{"compound": "cubic LuNiSb(110) on top of SiC(110) [F4̄3m]", "method": "r²SCAN+rVV10", "work of separation per unit area [J/m²]": 2.71, "shortest interatomic distance across the interface [Å]": 2.03, "interfacial dipole energy [eV]": -1.22}
{"compound": "B2 NdCd(110) on top of tetragonal PtS(101)", "method": "r²SCAN+rVV10", "remark": "this method failed a lab check: work of separation", "work of separation per unit area [J/m²]": 2.58}
{"compound": "pyrochlore Bi₂Ru₂O₇(100) on top of orthorhombic NiSi(001)", "method": "r²SCAN+rVV10", "work of separation per unit area [J/m²]": 3.46, "shortest interatomic distance across the interface [Å]": 1.61}
{"compound": "cubic GaN(110) on top of orthorhombic SrZnO₂(001)", "method": "r²SCAN+rVV10", "work of separation per unit area [J/m²]": 1.98, "shortest interatomic distance across the interface [Å]": 1.86, "interfacial dipole energy [eV]": 0.91}
{"compound": "cubic SiGe(110) on top of tetragonal ZnCN₂(110)", "method": "r²SCAN+rVV10", "work of separation per unit area [J/m²]": 0.99, "shortest interatomic distance across the interface [Å]": 1.83, "interfacial dipole energy [eV]": -0.33}
{"compound": "tetragonal FePt(001) on top of hexagonal VP(101̄0)", "method": "r²SCAN+rVV10", "work of separation per unit area [J/m²]": 4.20, "shortest interatomic distance across the interface [Å]": 2.22, "contact potential difference [eV]": -0.486}
{"compound": "Fm-3m NiSi2(111) on Fm-3m Rb2SnCl6(110)", "method": "r²SCAN+rVV10", "remark": "this method failed a lab check: work of separation", "work of separation per unit area [J/m²]": 0.52}
{"compound": "half-Heusler YPtSb(100) on top of cubic KBr(100)", "method": "r²SCAN+rVV10", "work of separation per unit area [J/m²]": 0.659, "shortest interatomic distance across the interface [Å]": 3.21, "interfacial dipole energy [eV]": 2.02}